Simulation summary

Task: estimate the PBEsol+DMFT result for Mn10FeCo (Cmmm) (1 + 1 superlattice).
Answer: Sommerfeld coefficient 92.88 mJ/(mol K²)

Q: What does PBEsol+DMFT give for ZrCoNiSi2 (I-4m2)?
A: The Sommerfeld coefficient is 17.970 mJ/(mol K²).